DFT results

Crystal, Symmetry, Functional, Remark, Result
Lu4Cu4Mn3FeSc4O20, Pm, r2SCAN+U, -, cell volume 450.7 Å³; number of formula units Z 1
NdOBr, P4/nmm, MACE-MPA-0 (machine-learned potential), not the ground state, cell volume (Z = 2) 124.6 Å³; volume per atom 20.77 Å³
TiBe15Si16As32, I-4, DFT-r2SCAN, -, cell volume 2460 Å³; number of atoms in the cell 128
CsFeSiO4, Pna21, r2SCAN+U, -, cell volume 486.6 Å³; number of atoms in the cell 28; volume per atom 17.38 Å³
ScB7N8, Cm, PBE+D3(BJ), -, cell volume (Z = 2) 301.4 Å³
RuRh3Ni2, C2/m, SevenNet-0 (machine-learned potential), -, cell volume (12 atoms) 158.1 Å³
L21 TaCo2Al, -, DFT-r2SCAN, -, cell volume (16 atoms) 207.6 Å³
CsGaPu2Cl8, P2/m, r2SCAN+rVV10, -, cell volume 346.8 Å³; number of formula units Z 1; volume per atom 28.90 Å³
C2H6N2O2, P21/c, r2SCAN+rVV10, -, cell volume (48 atoms) 396.0 Å³
ThTe, Pm-3m, r2SCAN+rVV10, -, cell volume (2 atoms) 56.86 Å³
Cu2CdGeS3Se, Cm, DFT-HSE06, -, cell volume (16 atoms) 334.1 Å³; volume per atom 20.88 Å³
Cs4BiTaBr12, P-3m1, DFT-PBE, -, cell volume (Z = 1) 767.4 Å³
Cd3SnTe4, I-42m, DFT-PBEsol, -, cell volume 588.1 Å³; number of formula units Z 2
MnZnSe2, P3m1, MACE-MPA-0 (machine-learned potential), -, cell volume 99.78 Å³; number of atoms in the cell 4
Ti2NbGe2, P4/mbm, SevenNet-0 (machine-learned potential), -, cell volume 164.9 Å³; number of formula units Z 2
Ru2IrNiSi8, R3m, DFT-r2SCAN, -, cell volume (hexagonal axes) 521.3 Å³; number of formula units Z 3